With DFT-r2SCAN, we obtain for Ti5CrRh4 (P4/mmm) a net magnetization of 0.0 Bohr magnetons per atom.

With r²SCAN+U+rVV10, we obtain for CoHfSnO6 (P-31c) a net magnetization of 0.0 Bohr magnetons per atom.